{"formula": "SrCuF4", "sg": "I4/mcm", "case": "neutral F vacancy, 24-atom cell", "xc": "DFT-r2SCAN", "largest local spin magnetic moment μ_spin [Bohr magnetons]": 0.750}
{"formula": "MgCdHg₄S₂Se₄", "sg": "P1", "xc": "DFT-PBEsol", "crystal density [g/cm^3]": 6.751, "mean nearest-neighbor separation [Å]": 2.543, "a-axis length [Å]": 7.346, "unit-cell edge length b [Å]": 7.349, "c lattice constant [Å]": 7.349, "average distance from the Hg site to its 4 nearest neighbors [Å]": 2.614}
{"formula": "Zn₃Te₂Se", "sg": "Cc", "case": "Se_Zn center, 4a position (0.03, 0.42, 0.02), optimal growth conditions for forming this defect", "xc": "r²SCAN+rVV10 with HSE06 band edges", "remark": "further charges may be stable", "energy of defect formation with the Fermi level at the gap centre [eV]": 2.40}
{"formula": "LaAg3Si2", "sg": "C2/m", "xc": "DFT-r2SCAN", "EFG tensor eigenvalue Vzz for La [×10²¹ V/m²]": 0.88, "asymmetry parameter of the electric field gradient at La": 0.02, "absolute value of the nuclear quadrupole coupling constant of lanthanum [MHz]": 4.38, "position of the highest-frequency peak in the lanthanum NQR spectrum [MHz]": 0.939}
{"formula": "LaCuSnSeS₂", "sg": "Cmcm", "xc": "DFT-r2SCAN", "energy above hull (E_hull) [meV per atom]": 127, "cohesive energy per atom [eV per atom]": 4.42, "crystal density [g/cm^3]": 5.24, "formation energy E_f calculated with spin–orbit coupling (SOC) [eV per atom]": -1.157}
{"formula": "Bi₃ReO₈", "sg": "I2₁3", "xc": "DFT-r2SCAN", "effective mass of electrons [m₀]": 30.00}
{"formula": "MnIrCoSn", "sg": "F4̄3m", "xc": "DFT-r2SCAN", "DOS near EF (about ±0.2 eV) [states/eV per atom]": 0.273, "average Fermi velocity [10⁵ m/s]": 6.500, "spin polarization near EF [%]": 58.86, "largest local spin magnetic moment μ_spin [Bohr magnetons]": 3.651}
{"formula": "LiCo₅S₈", "sg": "F4̄3m", "xc": "DFT-r2SCAN", "mean atomic volume [Å³/atom]": 15.3}
{"formula": "Sc₃Sn", "sg": "Pm3̄m", "xc": "DFT-r2SCAN", "mean Bader atomic volume of scandium [Å^3]": 17.1, "mean Bader atomic volume of tin [Å^3]": 40.8}
{"formula": "Nb5Mo3", "sg": "P4/mmm", "xc": "DFT-r2SCAN", "4d-projected electron count per Nb site in the occupied bands": 4.2, "centre of gravity of the occupied Nb 4d states with respect to the Fermi energy [eV]": -1.92, "4d-projected electron count per Mo site in the occupied bands": 5.3, "centre of gravity of the occupied Mo 4d states with respect to the Fermi energy [eV]": -1.94}
{"formula": "Li₃MgSi₄", "sg": "C2", "xc": "DFT-r2SCAN", "compression modulus [GPa]": 57}
{"formula": "Ba₃SrC₆", "sg": "Cm", "case": "N_C center", "xc": "derived from HSE06, and from a hydrogen-like model (on r²SCAN+rVV10's band mass), and from the study of a defect (r²SCAN+rVV10, against HSE06's band edges)", "ionized donor formation energy with the Fermi level at the conduction band minimum [eV]": 0.39}